Computed values

We ran r2SCAN with HSE06 band edges on a substitutional B atom in germanium (defect formation energy minimized over growth conditions) and found that its E_form at the VBM (q = 0) is 1.06 eV and its E_form at the VBM (q = -1) is 1.07 eV.